First-principles data

Task: estimate the DFT (r2SCAN) result for orthorhombic TiZrO4 (space group P21212).
Answer: static k value 73.2
Measurements on TiZrO4 (Pbcn) find a static permittivity of 42 (microwave range).